{"formula": "tetragonal Hf4TcZn3", "sg": "P4/mmm", "xc": "ab initio molecular dynamics (r2SCAN, at a learned potential's melting point)", "V_solid at the calculated melting point T_m (ab initio MD) [A^3/atom]": 18.56}